Calculated properties

| Formula | Functional | Remark | Vibrational entropy at room temperature [k_B per atom] | Phonon zero-point energy [meV atom⁻¹] |
|---|---|---|---|---|
| amorphous As22Te49S29 | r2SCAN+rVV10 | a learned potential made the glass | 5.22 | 25.9 |
| zirconium aluminum oxide glass (Zr₀.₇₆Al₀.₂₄O₁.₈₈) | r2SCAN+rVV10 | a learned potential made the glass | 2.10 | 73.0 |